DFT results

r2SCAN predicts that Sn2Ni5La (space group Immm) has an unscreened Drude plasma energy of 3.44 eV, a smallest principal Drude plasma energy ħω_p of 2.97 eV, an energy of the lowest plasmon mode of 13.88 eV, a plasmonic figure of merit −ε′/ε″ at 633 nm of 0.35, a solar absorptance at zero transmittance of 39 % and a visible light transmittance of a 10 nm film of 35 %. r2SCAN+rVV10 predicts that CaSrS2 (space group P4/nmm) (at 300 K) has a κL of 10 W/(m·K), an isotopically pure κph of 10 W/(m·K), a phonon thermal conductivity for a grain size of 100 nm of 6.0 W/(m·K), a phonon thermal diffusivity Dph of 6.7 mm²/s, a CV per unit volume of 1.54 MJ/(m³ K) and an anharmonic linewidth/frequency (heat-capacity-weighted, %) of 1.0. vdW-DF3-opt1 gives Hf2CAl (space group R3m) an atomic volume of 16 A^3/atom. r2SCAN+rVV10 with HSE06 band edges gives a Ta2Ni(110) contact on ThS2(001) (remark: this method failed a lab check: a barrier's change between two metals on one substrate) a Schottky barrier Φn of -0.124 eV and a Schottky barrier Φp of 1.77 eV.